Simulation summary

| Compound | Space group | System | Functional | Result |
|---|---|---|---|---|
| TiVS2Se2 | P-3m1 | constrained to the HfVS2Se2 lattice | rVV10+SOC | DOS within ~0.2 eV of EF 0.495 states/eV per atom; highest spin magnetic moment among all atomic sites 1.166 μB; maximum absolute m_orb over all atomic sites 0.015 μB |
| lithium trisilicate | Pbcm | [100] axis strained uniaxially by +1.6% | r²SCAN | average electron effective mass 0.55 m0 |